First-principles data

Task: estimate the r2SCAN result for hexagonal Na₂LiAu₃ (P6₃/mmc, #194).
Answer: shortest Li–Au bond length 2.69 Å and minimum Na–Na interatomic distance 3.11 Å